Calculated properties

With PET-OMat-S (machine-learned potential), we obtain for tetragonal Zr4TiZn (space group #123) a lowest optical-branch frequency at the BZ center (negative for an imaginary mode) of 72.35 1/cm.
Calculations on cubic LiMoOsIn (space group #216) with PET-MAD-S 1.6 (machine-learned potential) yield a lowest optical-branch frequency at the BZ center (negative for an imaginary mode) of 143.1 1/cm.
Calculations on calcite-type MgCO3 with DFT (PBEsol) yield a lowest optical-branch frequency at the BZ center (negative for an imaginary mode) of 213.2 1/cm, a one-third of the trace of the high-frequency dielectric tensor of 2.792, a directionally averaged long-wavelength refractive index of 1.671 and a birefringence (n_e − n_o) of -0.193. In experiments on it, the refractive index is 1.65 (magnesite, orientation-averaged, visible, relative to air) and the size of the birefringence is 0.202 (magnesite, single crystal, at 589 nm).
Calculations on tetragonal MoRh6Ga (space group #123) with PET-OMAD-S (machine-learned potential) yield a lowest optical-branch frequency at the BZ center (negative for an imaginary mode) of 116.2 1/cm.